Computed values

According to r²SCAN, Hf3Ti3NiSb2 in P-62m has a states at the Fermi level of 0.67 per eV per atom.
According to HSE06, a random alloy of AlP<sub>1−x</sub>As<sub>x</sub> (x = 0.631) in No. 216 has a calculated band gap with spin-orbit coupling of 2.04 eV, a least direct gap at the points calculated of 3.30 eV and a calculated gap bowing of 0.21 eV.
According to r2SCAN+rVV10, WSc<sub>2</sub>Te<sub>5</sub> in No. 1 has a volume of 28.4 Å³ per atom.
At the r²SCAN level, CoFe<sub>3</sub>Sc<sub>2</sub> in No. 166 shows a magnetisation of 0.91 T and a spin polarisation at Fermi level of -19 %.
According to r²SCAN, ordered TiFeCoGa<sub>0.5</sub>Al<sub>0.5</sub> in No. 115 has a field gradient Vzz (Ga) of 0.128 ×10²¹ V/m², a field gradient's asymmetry (Ga) of 0.00, a quadrupole coupling size (Ga) of 0.528 MHz, a highest NQR line (Ga) of 0.264 MHz, a field gradient Vzz (Al) of -0.044 ×10²¹ V/m² and a field gradient's asymmetry (Al) of 0.00.
At the HSE06 + spin-orbit coupling level, electrons in Be<sub>8</sub>Na<sub>6</sub>O<sub>11</sub> in No. 2 shows a Seebeck coefficient at 600 K (doping 1e+18 per cm³) of -513 μV/K, a Seebeck coefficient at 600 K (doping 1e+19 per cm³) of -317 μV/K and a Seebeck coefficient at 600 K (doping 1e+20 per cm³) of -139 μV/K.
According to r²SCAN, IrZr<sub>3</sub>Y<sub>3</sub>Te<sub>2</sub> in No. 189 has a field gradient Vzz (Te) of -13.6 ×10²¹ V/m² and a field gradient's asymmetry (Te) of 0.00.
According to r²SCAN, Ag<sub>2</sub>Pd<sub>5</sub>Hf in No. 139 has a field gradient Vzz (Hf) of -1.98 ×10²¹ V/m², a field gradient's asymmetry (Hf) of 0.00, a quadrupole coupling size (Hf) of 161 MHz, a highest NQR line (Hf) of 34.6 MHz, a field gradient Vzz (Ag) of -0.75 ×10²¹ V/m² and a field gradient's asymmetry (Ag) of 0.00.
At the r2SCAN+D3(BJ) level, YInO3 in Pnma (-0.8% biaxial strain in the (010) plane) shows a lowest optical phonon at the zone centre (negative if imaginary) of 56.46 cm⁻¹, a mean electronic relative permittivity of 4.198 and a long-wavelength refractive index (mean over directions) of 2.049.
At the HSE06 + spin-orbit coupling level, electrons in AgAsSeO6 in P312 shows a Seebeck coefficient at 900 K (doping 1e+18 per cm³) of -520 μV/K, a Seebeck coefficient at 900 K (doping 1e+19 per cm³) of -324 μV/K and a Seebeck coefficient at 900 K (doping 1e+20 per cm³) of -145 μV/K.
At the r²SCAN level, Pd<sub>13</sub>Te<sub>3</sub> in No. 227 shows a mean Bader charge (Pd) of -0.11 e and a mean Bader charge (Te) of 0.46 e.
According to r2SCAN with HSE06 band edges, a zirconium-for-erbium substitution in K<sub>3</sub>ErSi<sub>3</sub>O<sub>10</sub>H<sub>2</sub> in No. 62 (remark: further charges may be stable) has a unpaired electrons outside 4f shells (charge +1) of 0.00 and a unpaired electrons outside 4f shells (charge 0) of 1.
According to r²SCAN, FeTaZr in No. 74 has a states at the Fermi level per eV per atom of its element (Zr 4d) of 0.60, a states at the Fermi level per eV per atom of its element (Ta 5d) of 0.48 and a states at the Fermi level per eV per atom of its element (Fe 3d) of 0.43.
At the r²SCAN level, the (010) surface of Ag2GeTe3 in Cc (6.7 Å film) shows a mean distance to the nearest neighbour of 2.624 Å, a distance between the film's outermost nuclei of 5.227 Å and a shortest distance between two atoms of 2.537 Å.
At the r²SCAN level, InAlP2 in P-4m2 shows a formation energy of -0.55 eV per atom.
According to r²SCAN, Sr<sub>3</sub>Si<sub>4</sub> in No. 136 has a bulk modulus of 41 GPa.